Formula	Symmetry	Functional	Remark	Result
Cu4GaTe5	R3m	r2SCAN	-	cell volume V (hexagonal axes) 776.5 Å³; number of atoms in the cell 30
orthorhombic perovskite sodium magnesium trifluoride	-	r2SCAN0	-	unit-cell volume (Z = 4) 217.8 Å³
TaNb2AsP2	Cm	PET-OMat-S (machine-learned potential)	-	unit-cell volume (Z = 4) 399.2 Å³
Cu6IrO8	Immm	r2SCAN	-	unit-cell volume (30 atoms) 343.2 Å³
YRu2Li3	P6/mmm	PBEsol	-	unit cell volume (6 atoms) 94.66 Å³; volume per atom 15.78 Å³
CsBiGeS4	P21/c	rVV10	-	volume of the conventional unit cell (28 atoms) 811.7 Å³; volume per atom 28.99 Å³
Hf2CSi	Imm2	WC	-	unit cell volume 114.9 Å³; number of formula units Z 2
diamond-cubic Ge	Fd-3m	GFN1-xTB (tight binding)	-	unit cell volume (8 atoms) 195.0 Å³
Sr5Zr2Ti2NbN10	P4	r2SCAN+rVV10	-	conventional cell volume 623.6 Å³; number of formula units Z 2
Sn2Si2CGe3	Cmm2	LDA	-	unit cell volume (Z = 2) 334.5 Å³
samarium digermanate pyrochlore	-	r2SCAN	-	unit cell volume 1019 Å³; number of formula units Z 8; volume per atom 11.58 Å³
zinc-blende BeS	F-43m	PBEsol	-	volume of the conventional unit cell (Z = 4) 113.2 Å³
Ta3SiC2	P63/mmc	r2SCAN	-	cell volume (12 atoms) 153.5 Å³; volume per atom 12.79 Å³
Au3Cu2	P-3m1	r2SCAN-L	-	cell volume V 84.57 Å³; number of formula units Z 1; volume per atom 16.91 Å³
BaFe2C2	I4/mmm	r2SCAN	-	unit cell volume 137.9 Å³; number of formula units Z 2
MoNi5	Cmmm	EAM (force field)	-	unit-cell volume 137.7 Å³; number of atoms in the cell 12
Ta3Ge2Sn	P3m1	r2SCAN	-	volume of the unit cell 253.7 Å³; number of formula units Z 2; volume per atom 21.14 Å³
Mg2HfGeO6	R3	TM	doubtful: the cell isn't fully relaxed	cell volume V (hexagonal axes, 30 atoms) 315.9 Å³; volume per atom 10.53 Å³
Bi2CdS4	Fd-3m	r2SCAN+rVV10	-	unit-cell volume 1491 Å³; number of atoms in the cell 56
Zr3Ru	P4/mmm	PBE	-	unit cell volume (Z = 1) 80.76 Å³
HfTaV2Si4	Pmmm	PBEsol	-	cell volume V 115.9 Å³; number of formula units Z 1
SrSb2O4	R-3m	LDA	-	cell volume V (hexagonal axes) 365.7 Å³; number of formula units Z 3
NiPd	I4_1/amd	EAM (force field)	-	conventional cell volume 105.1 Å³; number of atoms in the cell 8; volume per atom 13.14 Å³
Ti3TaNb2Mo3Al3	Cmm2	PBEsol	-	unit-cell volume 385.0 Å³; number of formula units Z 2